Simulation summary

- thallium cobalt trichloride(10-10) (#194), 11.7 Å film: DFT-PBEsol work function 5.18 eV
- CoPt4(101) (#139), half a layer of Co termination above Pt: DFT-r2SCAN work function 5.06 eV
- Pd2Sn3 (P63/mmc), (0001) surface, 19.5 Å film: DFT-HSE06 work function 3.92 eV
- CoFe2Se4(010) (#12), 5.2 Å film: BEEF-vdW work function 5.15 eV
- Cu2CdGeTeSe3 (Cm), (20-1) surface, ending in CdSe2 over Ge: r²SCAN+rVV10 work function 5.34 eV
- HfZr4O(100) (#15): r²SCAN+rVV10 work function 3.64 eV
- Ti5In2Sb(100) (#139), 8.3 Å film: HSE12s work function 4.18 eV
- Ti2W3Re2Os(02-21) (#166): DFT-r2SCAN work function 4.04 eV
- Bi3S4 (C2/m), (001) surface, ending in half a plane of Bi over S: r²SCAN+rVV10 work function 3.70 eV
- neptunyl(VI) fluoride (#166), two-dimensional crystal, 1 layer: r²SCAN+D3(BJ) (remark: doubtful) work function 7.43 eV
- simple cubic barium bismuth oxide(100): DFT-r2SCAN work function 4.76 eV
- Zr3Si2 (P4/mbm), (310) surface: DFT-r2SCAN work function 3.78 eV
- Hf3NbAl8 (R3m), (0001) surface, ending in 3 Al over Hf, Al and Nb: DFT-r2SCAN work function 3.98 eV
- α-IrSn4(10-10), Sn termination above Ir: DFT-r2SCAN work function 4.36 eV
- Rh8Ni(110) (#139), 11.3 Å film: DFT-HSE06 work function 5.12 eV
- TmCr4Al8 (I4/mmm), (110) surface, ending in 2 Cr over 2 Al: DFT-r2SCAN work function 4.09 eV